First-principles data

Task: estimate the DFT-r2SCAN result for Mg5Ga3Sn [Amm2].
Answer: mean absorption cross section per unit volume of a small sphere in water at wavelengths from 700 to 1350 nm 2.8 μm² per μm³ and mean absorption cross section per unit volume of a small sphere in water at wavelengths from 400 to 700 nm 8.6 μm² per μm³

Task: estimate the DFT-r2SCAN result for the Lu-Ni-Sn compound LuNiSn4 [Cmcm].
Answer: mean absorption cross section per unit volume of a small sphere in water at wavelengths from 700 to 1350 nm 3.8 μm² per μm³ and mean absorption cross section per unit volume of a small sphere in water at wavelengths from 400 to 700 nm 12.8 μm² per μm³

Task: estimate the r2SCAN+rVV10 result for Ti2AuN [P63/mmc].
Answer: mean absorption cross section per unit volume of a small sphere in water at wavelengths from 700 to 1350 nm 4.5 μm² per μm³ and mean absorption cross section per unit volume of a small sphere in water at wavelengths from 400 to 700 nm 15.6 μm² per μm³